Simulation summary

r2SCAN meta-GGA gives the (10-10) facet of Ca3S2Se [P-3m1] (terminated by a half layer of CaSe, with CaS beneath) a filled surface-state position with respect to the VB maximum of 0.16 eV and a directionally averaged tensile surface stress of -0.5 N/m.